DFT results

crystal & symmetry & system & functional & remark & result \\
\hline
tetragonal SrSnO3 & I4/mcm & holes & r²SCAN+SOC & - & Seebeck coefficient at 900 K and a carrier concentration of 1e+18 cm⁻³ 838 μV/K; Seebeck coefficient at 900 K and a carrier concentration of 1e+19 cm⁻³ 640 μV/K; Seebeck coefficient at 900 K and a carrier concentration of 1e+20 cm⁻³ 441 μV/K; Seebeck coefficient at 900 K and a carrier concentration of 1e+21 cm⁻³ 243 μV/K \\
Al2 Ga1 In1 O6 & P3̄m1 & - & PBEsol & - & elastic stiffness c13 126.5 GPa; elastic stiffness c33 343.0 GPa; elastic stiffness c44 118.4 GPa; ν_VRH 0.299; polycrystalline longitudinal sound velocity 7.795 km/s; transverse acoustic velocity v_T in polycrystalline form 4.170 km/s \\
Pd1 S1 Se1 & P2₁2₁2₁ & - & r²SCAN+rVV10 & - & phonon thermal conductivity κ_ph in the direction where it is highest, from the Boltzmann equation with r2SCAN at 300 K 19.90 W/(m·K) \\
P10 Zn7 & Fdd2 & - & r²SCAN & - & stiffness coefficient c44 63.3 GPa; stiffness coefficient c55 57.8 GPa; stiffness coefficient c66 45.1 GPa \\
vacancy-ordered double perovskite Cs₂SnCl₆ & Fm3̄m & (111) face, outermost layer CsCl₃, subsurface Sn, from the bulk band edges & r²SCAN+rVV10 & - & E_vac − E_VBM 7.07 eV \\
KHoW2O8 & C2/c & (110) surface, ending in O over 2 O & r²SCAN & 4f levels left out & occupied surface-state energy referenced to the valence band top 0.41 eV; mean tensile surface stress (τ_11 + τ_22)/2 1.2 N/m \\
O4 P1 Tb1 & I4₁/amd & - & HSE06 & 4f levels left out & calculated minimum direct band gap 7.97 eV \\
Ba3Ta2S7 & I4/mmm & - & r²SCAN+rVV10 & - & stiffness coefficient c11 167 GPa; stiffness coefficient c12 45.1 GPa; stiffness coefficient c13 40.3 GPa; stiffness coefficient c33 142 GPa; stiffness coefficient c44 28.5 GPa; stiffness coefficient c66 38.9 GPa \\